Calculated properties

intermetallic SmRhSn [P-62m, No. 189] was studied in r2SCAN, where its electron phonon coupling lambda equals 0.85, its three lowest branches share of lambda equals 26 %, its superconducting temperature without 4f moments equals 5.0 K, its superconducting temperature anisotropic without 4f moments equals 6.1 K, its superconducting temperature by McMillan's formula without 4f moments equals 5.3 K and its superconducting temperature by Allen and Dynes formula without 4f moments equals 5.5 K.